Computed values

r²SCAN gives ErRe<sub>2</sub> in No. 194 a colour parameter L* of 83, a CIELAB a* of 2 and a CIELAB b* (+ yellow, − blue) of 5.
r²SCAN gives Sr<sub>2</sub>InSn<sub>3</sub> in No. 8 a colour parameter L* of 80, a CIELAB a* of -1, a CIELAB b* (+ yellow, − blue) of -2 and a metric chroma C*<sub>ab</sub> of 2.
r²SCAN gives Rh<sub>3</sub>AuGa<sub>2</sub> in No. 123 a colour parameter L* of 80, a CIELAB a* of -4, a CIELAB b* (+ yellow, − blue) of 2 and a metric chroma C*<sub>ab</sub> of 5.
r²SCAN gives Y2CuAu in Amm2 a colour parameter L* of 82, a CIELAB a* of -1, a CIELAB b* (+ yellow, − blue) of 16 and a metric chroma C*<sub>ab</sub> of 16.
r²SCAN predicts that Ti<sub>2</sub>Co<sub>2</sub>Pd in No. 127 has a colour parameter L* of 79, a CIELAB a* of 2, a CIELAB b* (+ yellow, − blue) of -3 and a metric chroma C*<sub>ab</sub> of 4.
r²SCAN gives Zr<sub>4</sub>CuGe in No. 97 a colour parameter L* of 77, a CIELAB a* of 2, a CIELAB b* (+ yellow, − blue) of 2 and a metric chroma C*<sub>ab</sub> of 3.
r²SCAN gives LaY<sub>2</sub>ScSe<sub>4</sub> in No. 10 a colour parameter L* of 70, a CIELAB a* of 3, a CIELAB b* (+ yellow, − blue) of 40 and a metric chroma C*<sub>ab</sub> of 40.
r²SCAN gives Zr2IrPd in P21/m a colour parameter L* of 77, a CIELAB a* of 0.00, a CIELAB b* (+ yellow, − blue) of 3 and a metric chroma C*<sub>ab</sub> of 3.
r²SCAN gives CeNiB<sub>4</sub> in No. 139 a colour parameter L* of 75, a CIELAB a* of 4, a CIELAB b* (+ yellow, − blue) of 3 and a metric chroma C*<sub>ab</sub> of 5.
r²SCAN predicts that WFe2B4 in Immm has a colour parameter L* of 78, a CIELAB a* of 0.00, a CIELAB b* (+ yellow, − blue) of 3 and a metric chroma C*<sub>ab</sub> of 3.
r²SCAN predicts that Ir<sub>2</sub>Ga<sub>5</sub> in No. 15 has a colour parameter L* of 76, a CIELAB a* of 2, a CIELAB b* (+ yellow, − blue) of 1 and a metric chroma C*<sub>ab</sub> of 2.
r²SCAN predicts that Ni<sub>20</sub>AlB<sub>14</sub> in No. 225 has a colour parameter L* of 77, a CIELAB a* of -2, a CIELAB b* (+ yellow, − blue) of 8 and a metric chroma C*<sub>ab</sub> of 8.
r²SCAN predicts that Ba<sub>4</sub>Bi<sub>3</sub>InO<sub>12</sub> in No. 229 has a colour parameter L* of 39, a CIELAB a* of -8, a CIELAB b* (+ yellow, − blue) of -10 and a metric chroma C*<sub>ab</sub> of 13.
r²SCAN predicts that Y3Au2Al9 in Immm has a colour parameter L* of 82, a CIELAB a* of -1, a CIELAB b* (+ yellow, − blue) of 1 and a metric chroma C*<sub>ab</sub> of 2.
r²SCAN predicts that Mg5Ni3 in C2/c has a colour parameter L* of 80, a CIELAB a* of 6, a CIELAB b* (+ yellow, − blue) of -7 and a metric chroma C*<sub>ab</sub> of 9.
r²SCAN gives Cd2OSe in Cmc21 a colour parameter L* of 54, a CIELAB a* of 0.00, a CIELAB b* (+ yellow, − blue) of -1 and a metric chroma C*<sub>ab</sub> of 1.
r²SCAN predicts that TaNb<sub>4</sub>Se<sub>2</sub>S<sub>2</sub> in No. 12 has a colour parameter L* of 77, a CIELAB a* of 0.00, a CIELAB b* (+ yellow, − blue) of 3 and a metric chroma C*<sub>ab</sub> of 3.
r²SCAN predicts that Mn<sub>2</sub>CoPd in No. 123 has a colour parameter L* of 73, a CIELAB a* of 3, a CIELAB b* (+ yellow, − blue) of -2 and a metric chroma C*<sub>ab</sub> of 4.
r²SCAN predicts that Nb<sub>3</sub>Mo<sub>2</sub>Pd in No. 123 has a colour parameter L* of 85, a CIELAB a* of -1, a CIELAB b* (+ yellow, − blue) of 6 and a metric chroma C*<sub>ab</sub> of 6.
r²SCAN predicts that Pd<sub>6</sub>Pt<sub>5</sub>In in No. 65 has a colour parameter L* of 87, a CIELAB a* of 1, a CIELAB b* (+ yellow, − blue) of 5 and a metric chroma C*<sub>ab</sub> of 5.
r²SCAN gives Ba<sub>3</sub>In<sub>2</sub>Ga<sub>2</sub>Ge<sub>4</sub> in No. 164 a colour parameter L* of 71, a CIELAB a* of -1, a CIELAB b* (+ yellow, − blue) of -2 and a metric chroma C*<sub>ab</sub> of 2.
r²SCAN gives V<sub>4</sub>GaAl in No. 123 a colour parameter L* of 78, a CIELAB a* of -2, a CIELAB b* (+ yellow, − blue) of -2 and a metric chroma C*<sub>ab</sub> of 3.
r²SCAN predicts that Sc<sub>6</sub>GeAs<sub>2</sub>Se<sub>3</sub> in No. 12 has a colour parameter L* of 66, a CIELAB a* of 0.00, a CIELAB b* (+ yellow, − blue) of 2 and a metric chroma C*<sub>ab</sub> of 2.
r²SCAN predicts that C15 TaCo<sub>2</sub> has a colour parameter L* of 81, a CIELAB a* of 2, a CIELAB b* (+ yellow, − blue) of 2 and a metric chroma C*<sub>ab</sub> of 3.
r²SCAN+rVV10 gives Y<sub>4</sub>PtTeSe<sub>2</sub> in No. 10 a colour parameter L* of 58, a CIELAB a* of -1, a CIELAB b* (+ yellow, − blue) of 2 and a metric chroma C*<sub>ab</sub> of 2.
r²SCAN gives LaIr<sub>2</sub>SnSb in No. 129 a colour parameter L* of 71, a CIELAB a* of -2, a CIELAB b* (+ yellow, − blue) of 0.00 and a metric chroma C*<sub>ab</sub> of 2.
r²SCAN gives SrAuIn<sub>5</sub> in No. 123 a colour parameter L* of 88, a CIELAB a* of 1, a CIELAB b* (+ yellow, − blue) of 3 and a metric chroma C*<sub>ab</sub> of 3.
r²SCAN gives Mg<sub>3</sub>Pt<sub>12</sub>Bi in No. 123 a colour parameter L* of 84, a CIELAB a* of 0.00, a CIELAB b* (+ yellow, − blue) of 3 and a metric chroma C*<sub>ab</sub> of 3.
r²SCAN predicts that Sc<sub>2</sub>ZrGaC in No. 123 has a colour parameter L* of 77, a CIELAB a* of 0.00, a CIELAB b* (+ yellow, − blue) of -3 and a metric chroma C*<sub>ab</sub> of 3.
r²SCAN predicts that Nb<sub>2</sub>MnSi<sub>3</sub> in No. 194 has a colour parameter L* of 77, a CIELAB a* of 2, a CIELAB b* (+ yellow, − blue) of -5 and a metric chroma C*<sub>ab</sub> of 5.
r²SCAN gives MgNi<sub>6</sub>Si<sub>6</sub> in No. 191 a colour parameter L* of 74, a CIELAB a* of 4, a CIELAB b* (+ yellow, − blue) of 5 and a metric chroma C*<sub>ab</sub> of 6.
r²SCAN predicts that LaY<sub>2</sub>Al<sub>6</sub> in No. 191 has a colour parameter L* of 79, a CIELAB a* of -1, a CIELAB b* (+ yellow, − blue) of -1 and a metric chroma C*<sub>ab</sub> of 1.